Mg4Se3S (Pmn21), Er on Mg's site, site 4b at 0.24 0.67 0.0, in the growth that favours it most | r2SCAN+rVV10 with HSE06 band edges (remark: further charges may be stable) | formation energy for EF in the middle of the band gap: 0.10 eV
PKU-5 (Al4B6O15), Be on B's site, site 9b at 0.18 0.04 0.31, in the growth that favours it most | r2SCAN with HSE06 band edges (remark: further charges may be stable) | formation energy for EF in the middle of the band gap: 0.39 eV
IGZO (R3m, rhombohedral), substitutional Y impurity at the Ga site, growth conditions most conducive to defect formation | r2SCAN with HSE06 band edges | formation energy for EF in the middle of the band gap: 1.20 eV
defect chalcopyrite zinc gallium telluride (I-4, tetragonal), Zn-on-Ga antisite, Wyckoff 2c, x = 0, y = 0.5, z = 0.25, in the chemical potential limit that most favors the defect | r2SCAN+rVV10 with HSE06 band edges | formation energy for EF in the middle of the band gap: 0.02 eV
MgSnAsP (I212121, orthorhombic), substitutional Al impurity at the Sn site, growth conditions most conducive to defect formation | r2SCAN+rVV10 with HSE06 band edges | formation energy for EF in the middle of the band gap: 0.67 eV
C11H13ClN2O2 (P21, monoclinic), substitutional F impurity at the O site, Wyckoff 2a, (x, y, z) = (0.41, 0.21, 0.93), μi fixed by the compound's decomposition products | r2SCAN+rVV10 with HSE06 band edges | formation energy for EF in the middle of the band gap: 2.73 eV
InAl3As4 (P-43m, cubic), As vacancy, growth conditions most conducive to defect formation | r2SCAN with HSE06 band edges | formation energy for EF in the middle of the band gap: 3.05 eV
Al2SbAs (P-4m2, tetragonal), As-on-Al antisite, growth conditions most conducive to defect formation | r2SCAN+rVV10 with HSE06 band edges | formation energy for EF in the middle of the band gap: 2.25 eV
2H-barium nickel trioxide (P63/mmc, hexagonal), Ba vacancy, growth conditions most conducive to defect formation | r2SCAN with HSE06 band edges | formation energy for EF in the middle of the band gap: 3.52 eV
strontium orthogermanate (Fddd, orthorhombic), O self-interstitial, growth conditions most conducive to defect formation | r2SCAN with HSE06 band edges | formation energy for EF in the middle of the band gap: 2.17 eV
ScWN3 (P21/m), N on W's site, in equilibrium with the phases into which the crystal would decompose | r2SCAN with HSE06 band edges | formation energy for EF in the middle of the band gap: 3.73 eV
CuScHfSe4 (Imma, orthorhombic), Cu-on-Sc antisite, growth conditions most conducive to defect formation | r2SCAN with HSE06 band edges (remark: further charges may be stable) | formation energy for EF in the middle of the band gap: 1.02 eV
CdSiAsP (I212121, orthorhombic), substitutional In impurity at the Cd site, growth conditions most conducive to defect formation | r2SCAN with HSE06 band edges | formation energy for EF in the middle of the band gap: 0.37 eV
GaAl2P3 (Cc), P on Ga's site, in the growth that favours it most | r2SCAN with HSE06 band edges | formation energy for EF in the middle of the band gap: 1.72 eV
epsilon-diindium trisulfide, In self-interstitial, growth conditions most conducive to defect formation | r2SCAN with HSE06 band edges (remark: further charges may be stable) | formation energy for EF in the middle of the band gap: -1.44 eV
ZnPt3O6 (Cmmm), F on O's site, site 4j at 0 0.15 0.5, in equilibrium with the phases into which the crystal would decompose | r2SCAN with HSE06 band edges (remark: further charges may be stable) | formation energy for EF in the middle of the band gap: 1.82 eV
Sr3ZnPtO6 (R-3c, rhombohedral), O vacancy, growth conditions most conducive to defect formation | r2SCAN with HSE06 band edges (remark: further charges may be stable) | formation energy for EF in the middle of the band gap: 1.54 eV
PtOF2 (Pca21, orthorhombic), Pt vacancy, chemical potential limit: equilibrium with host decomposition phases | r2SCAN+rVV10 with HSE06 band edges (remark: further charges may be stable) | formation energy for EF in the middle of the band gap: 5.13 eV
Ag3Sn2Si3P6 (I-43m, cubic), substitutional S impurity at the P site, growth conditions most conducive to defect formation | r2SCAN with HSE06 band edges | formation energy for EF in the middle of the band gap: 1.34 eV
AlSiP (P3m1, trigonal), H interstitial, growth conditions most conducive to defect formation | r2SCAN with HSE06 band edges | formation energy for EF in the middle of the band gap: 1.28 eV
21R-carborundum (R3m, rhombohedral), substitutional B impurity at the C site, lattice site 3a (0 0 0.04), growth environment most favourable for its incorporation | r2SCAN with HSE06 band edges | formation energy for EF in the middle of the band gap: 1.64 eV
chalcopyrite copper indium disulfide, S-on-In antisite, growth conditions most conducive to defect formation | r2SCAN with HSE06 band edges | formation energy for EF in the middle of the band gap: 2.08 eV
Er3CuSnS7 (P63, hexagonal), substitutional Al impurity at the Sn site, growth conditions most conducive to defect formation | r2SCAN with HSE06 band edges (remark: further charges may be stable) | formation energy for EF in the middle of the band gap: 0.08 eV
LiBeP (P4/nmm, tetragonal), substitutional vanadium impurity at the Li site, growth conditions most conducive to defect formation | r2SCAN with HSE06 band edges | formation energy for EF in the middle of the band gap: 1.33 eV